DFT results

Within PBEsol+DMFT, NbPt in Pmma is found to have an electronic specific-heat coefficient γ of 4.246 mJ/(mol K²).

Sn3NbGa2N2 in P3m1 was studied in PBEsol+DMFT, where its electronic specific-heat coefficient γ equals 8.064 mJ/(mol K²).

Ru2Co4PtGeSi4 in I4mm was studied in PBEsol+DMFT, where its electronic specific-heat coefficient γ equals 44.27 mJ/(mol K²).

Within PBEsol+DMFT, Co₄Pt in No. 71 (lattice parameters set to Co₄Ni values) is found to have an electronic specific-heat coefficient γ of 51.10 mJ/(mol K²).

LaFeGe₃ in No. 107 (ε_biax = -2.25% in the (001) plane) was studied in PBEsol+DMFT, where its electronic specific-heat coefficient γ equals 6.250 mJ/(mol K²).

Within PBEsol+DMFT, CrFeCo₂ in No. 119 is found to have an electronic specific-heat coefficient γ of 25.756 mJ/(mol K²).

ZrNb₃Mo₃Al in No. 146 was studied in PBEsol+DMFT, where its electronic specific-heat coefficient γ equals 10.184 mJ/(mol K²).

Within PBEsol+DMFT, the (101) surface of Fe₂Co₄CGe₂ in No. 139 (d_slab = 8.3 Å) is found to have an electronic specific-heat coefficient γ of 93.87 mJ/(mol K²).

B2 NiAl was studied in PBEsol+DMFT, where its electronic specific-heat coefficient γ equals 1.980 mJ/(mol K²).

Within PBEsol+DMFT, the (110) surface of Pd₅Ni in No. 123 (d_slab = 5.8 Å) is found to have an electronic specific-heat coefficient γ of 43.674 mJ/(mol K²).

Ru₃Cu₂Ag in No. 156 was studied in PBEsol+DMFT, where its electronic specific-heat coefficient γ equals 20.634 mJ/(mol K²).

Within PBEsol+DMFT, Sc₆ZrTiO₂ in No. 8 is found to have an electronic specific-heat coefficient γ of 34.56 mJ/(mol K²).

PdPt4Ni3 in I4/mmm (+1% biaxial strain in the (110) plane) was studied in PBEsol+DMFT, where its electronic specific-heat coefficient γ equals 52.168 mJ/(mol K²).

Within PBEsol+DMFT, KPdS6Br in P312 is found to have an electronic specific-heat coefficient γ of 16.641 mJ/(mol K²).

Within PBEsol+DMFT, RhCo5 in P4/mmm is found to have an electronic specific-heat coefficient γ of 91.20 mJ/(mol K²).

RuRhAl4 in Cmmm was studied in PBEsol+DMFT, where its electronic specific-heat coefficient γ equals 10.218 mJ/(mol K²).

VP4 in C2/c was studied in PBEsol+DMFT, where its electronic specific-heat coefficient γ equals 8.850 mJ/(mol K²).

Within PBEsol+DMFT, Hf₂VIn in No. 123 (ε_biax = -0.5% in the (001) plane) is found to have an electronic specific-heat coefficient γ of 16.616 mJ/(mol K²).

Within PBEsol+DMFT, TaCoNiAl in No. 216 is found to have an electronic specific-heat coefficient γ of 12.592 mJ/(mol K²).

Within PBEsol+DMFT, VAgAl₂ in No. 123 is found to have an electronic specific-heat coefficient γ of 4.256 mJ/(mol K²).

Pd3Sn in Fm-3m (on the lattice of Li3Sn) was studied in PBEsol+DMFT, where its electronic specific-heat coefficient γ equals 3.784 mJ/(mol K²).

Within PBEsol+DMFT, AlB2-type NbB2 in P6/mmm (+3.6% biaxial strain in the (10-10) plane) is found to have an electronic specific-heat coefficient γ of 2.919 mJ/(mol K²). Experimentally, unstrained NbB2 (P6/mmm) has a Sommerfeld coefficient of 2.331 mJ/(mol K²).

Ta5Mn4Ni in P4/mmm (+1% biaxial strain in the (001) plane) was studied in PBEsol+DMFT, where its electronic specific-heat coefficient γ equals 18.49 mJ/(mol K²).

AlPtPd₂ in No. 12 was studied in PBEsol+DMFT, where its electronic specific-heat coefficient γ equals 6.464 mJ/(mol K²).

BaAu₃Ni₂ in No. 191 was studied in PBEsol+DMFT, where its electronic specific-heat coefficient γ equals 22.410 mJ/(mol K²).

Fe₂Ir₅Ni₂Si in No. 123 was studied in PBEsol+DMFT, where its electronic specific-heat coefficient γ equals 46.94 mJ/(mol K²).

CuPtCo₂O₄ in No. 10 (SL with (m, n) = (1, 1)) was studied in PBEsol+DMFT, where its electronic specific-heat coefficient γ equals 10.480 mJ/(mol K²).

CrCo₂NiN in No. 123 was studied in PBEsol+DMFT, where its electronic specific-heat coefficient γ equals 38.225 mJ/(mol K²).

Within PBEsol+DMFT, Hf₂VS₄Te₂ in No. 12 is found to have an electronic specific-heat coefficient γ of 52.011 mJ/(mol K²).

Ni2AgIn in P4/mmm was studied in PBEsol+DMFT, where its electronic specific-heat coefficient γ equals 3.736 mJ/(mol K²).

Ti2FePt in P4/mmm was studied in PBEsol+DMFT, where its electronic specific-heat coefficient γ equals 11.164 mJ/(mol K²).

Ti₂GeC MAX phase in No. 194 was studied in PBEsol+DMFT, where its electronic specific-heat coefficient γ equals 5.188 mJ/(mol K²). Experimentally, it has a Sommerfeld coefficient of 4.8 mJ/(mol K²) (MAX phase, low-temperature heat capacity).